We ran DFT-PBEsol on Ta₄₈Ge₁₅Sb (P1) and found that its shear modulus G is 80 GPa and its elastic modulus (E) is 213 GPa. We ran r²SCAN+rVV10 on KTl₃Np₂Te₆ (C2/m) and found that its formation energy from the elements is -0.85 eV/atom. When In2HfI4Br2 (C2/m) is calculated with r²SCAN+rVV10, the shortest Hf–Br bond length is 2.57 angstrom, the shortest Hf–I bond length is 2.85 angstrom and the shortest In–Br bond length is 3.47 angstrom. We ran DFT-PBEsol on AuGeBi (P3m1) and found that its lowest zone-center optical phonon frequency (negative if imaginary) is 79.87 1/cm.